formula, symmetry, system, theory, remark, result
cubic ScNiBi(110) with a cubic SiGe(110) overlayer, -, -, r²SCAN+rVV10 with HSE06 band edges, -, valence offset (film less substrate) -0.118 eV; conduction offset (film less substrate) 0.685 eV
TiNiAs2, Pnma, -, HSE06, -, computed band gap 0.00 eV
MgGeTeO₆, "P4₂nm, tetragonal", -, HSE06, -, computed band gap 3.15 eV
double perovskite Ca₃WO₆(001) deposited on orthorhombic CaZrO₃(010), -, -, r²SCAN+rVV10, -, work of separation 2.96 J/m²; shortest distance across 2.01 Å; interface dipole -1.03 eV
Sc₂TcSi₂(201) surface, "P4/mbm, tetragonal", -, r2SCAN, -, work function 4.14 eV
zinc-blende InAs, F-43m, "Sc on In's site, in the growth that favours it most", r²SCAN+rVV10 with HSE06 band edges, -, formation energy with Fermi level at valence band top (charge 0) 1.26 eV
LuBi₂O₄Cl, "P4/mmm, tetragonal", -, r2SCAN, -, formation energy -2.21 eV/atom
Mg3ZnN, Pm-3m, -, r2SCAN, -, volume 15.3 Å³/atom
Y₂Hf₄Al₃C₃, "C2/c, monoclinic", -, r2SCAN, -, states at the Fermi level per eV per atom of its element (Y 4d) 0.45; states at the Fermi level per eV per atom of its element (Hf 5d) 0.49; states at the Fermi level per eV per atom of its element (Al 3p) 0.17; states at the Fermi level per eV per atom of its element (C 2p) 0.076
Mg₁₄CrVO₁₆, "P4/mmm, tetragonal", -, r²SCAN+U, -, field gradient Vzz (Cr) 13.6 ×10²¹ V/m²; field gradient's asymmetry (Cr) 0.00; quadrupole coupling size (Cr) 49.3 MHz; highest NQR line (Cr) 24.7 MHz; field gradient Vzz (V) -1.55 ×10²¹ V/m²; field gradient's asymmetry (V) 0.00
aluminum nitride, -, pair made of an aluminum monovacancy and carbon incorporated on the nitrogen sublattice (V(Al)–C(N)), PBE0, C_N–v_Al(-4) may not be converged; C_N–v_Al can rearrange into a lower defect; v_Al can rearrange into a lower defect, binding energy (positive if they attract) (C_N(-1) + v_Al(-3) → C_N–v_Al(-4)) -1.99 eV
Cu₃MnSe₄, "I4̄2m, tetragonal", at 300 K, r2SCAN, -, frequency below which heat is carried (50%) 32 cm-1; frequency below which heat is carried (90%) 76 cm-1
Hf₄C₂SeS, "P6̄m2, hexagonal", -, r2SCAN, "metallic, and in good metals electrons carry most of the heat", bulk over shear modulus 1.40; longitudinal sound speed 5.46 km/s; transverse sound speed 3.30 km/s; mean sound speed 3.65 km/s; Debye temperature 437 K; minimum lattice thermal conductivity 1.1 W/(m K)
Ir₂AgZn₃, "Cmmm, orthorhombic", -, PBEsol, without LO-TO splitting, highest zone-center phonon frequency 231 cm-1
Cd2MgCaSe4, P2/m, -, PET-MAD-S 1.6+D3(BJ) (machine-learned potential), -, lowest optical phonon at the zone centre (negative if imaginary) 53.75 cm⁻¹
magnesium niobate(001) surface, "P4₂/mnm, tetragonal", "top layer half a plane of MgO₂, then NbO₂, from the bulk band edges", r2SCAN, -, surface ionization energy 5.91 eV
Cs₃In₂Cl₉, "R3̄c, rhombohedral", -, r²SCAN+rVV10, -, rms displacement along one axis at 0 K (Cs) 0.051 Å; rms displacement along one axis at 0 K (In) 0.043 Å; rms displacement along one axis at 0 K (Cl) 0.064 Å
Nd₃AgSiS₇, "P6₃, hexagonal", -, r2SCAN, -, hole mass (in the ab plane) 1.1 m_e; hole mass (along c) 4.3 m_e
ScAg8Al4, I4/mmm, -, r2SCAN, -, colour CIELAB (L*) 79; colour CIELAB (a*) 2; colour CIELAB (b*) 2; colour CIELAB (C*) 3
ZrIr₃ on top of AlGaN₂(0001̄), -, -, r2SCAN, -, interface energy 1.63 J/m²
LaYZn₂Ga₂, "P3̄m1, trigonal", -, r2SCAN, -, quadrupole coupling size (Ga) 16.2 MHz; highest NQR line (Ga) 8.08 MHz
HfFeIr, "Imma, orthorhombic", -, r2SCAN, -, colour CIELAB (L*) 80; colour CIELAB (a*) 1; colour CIELAB (b*) 0.00; colour CIELAB (C*) 1
dimolybdenum carbide(101̄0) surface, "P3̄1m, trigonal", "top layer Mo₂C, then Mo₂C", r2SCAN, -, mean surface energy 3.15 J/m²; mean tensile surface stress averaged over directions 1.4 N/m
HfTiNi2Si2, Amm2, -, SevenNet-l3i5 (machine-learned potential), doubtful: it relaxed to a cell whose proportions differ from the given one's by over 8%, volume 14.4 Å³/atom